DFT results

Compound & Space group & Method & Remark & Result \\
\hline
Sr$_{3}$NiN$_{2}$O & P4/mmm, No. 123 & SevenNet-l3i5 (machine-learned potential) & not the ground state & volume of the unit cell (Z = 1) 129.2 Å³ \\
CuB₂GeO₆ & R-3 & DFT-PBEsol & - & unit cell volume (hexagonal axes) 260.4 Å³; number of formula units Z 3 \\